DFT results

According to r2SCAN+rVV10, Bi2IrSe5 (space group P-3m1, no. 164) has a net moment per formula unit of 0.00 μB.